Computed values

cobaltic oxide (P$\bar{1}$) / r2SCAN+U / volume of the conventional unit cell 95.20 Å³ / number of formula units Z 2
Li$_2$MnVO$_4$ (lithium manganese vanadium oxide) (Pc) / r2SCAN+U / conventional cell volume (16 atoms) 181.1 Å³
La$_2$RhSi$_3$ (lanthanum rhodium silicide) (P6/mmm) / r²SCAN / volume of the unit cell (12 atoms) 260.3 Å³
CoO$_5$PZn (P$\bar{1}$) / r2SCAN+U / unit cell volume 171.7 Å³ / number of formula units Z 2
AgZnHgI$_5$ (silver zinc mercury iodide) (P1) / r²SCAN / cell volume V (8 atoms) 333.8 Å³ / volume per atom 41.73 Å³
NaHg2GaO4 (I-42m) / HSE / volume of the unit cell 246.8 Å³ / number of atoms in the cell 16
GdYFe$_4$ intermetallic (R$\bar{3}$m) / r²SCAN / unit cell volume (hexagonal axes) 600.1 Å³ / number of atoms in the cell 36 / volume per atom 16.67 Å³
MoReS2Se2 (P-6m2) / r2SCAN+D3(BJ) / conventional cell volume (6 atoms) 112.3 Å³
chalcopyrite lithium indium telluride / GGA-PBEsol / volume of the unit cell 518.8 Å³ / number of formula units Z 4
CdMn$_2$SnO$_6$ (cadmium manganese tin oxide) (R3) / r²SCAN / unit cell volume (hexagonal axes) 341.9 Å³ / number of atoms in the cell 30
Hf2ZrCo3Ni3Ga3 (Imm2) / PET-OMat-S (machine-learned potential) / volume of the conventional unit cell 334.9 Å³ / number of formula units Z 2
ZrPtPd$_2$ intermetallic (P4/mmm) / GGA-PBEsol / cell volume V (Z = 1) 62.92 Å³ / volume per atom 15.73 Å³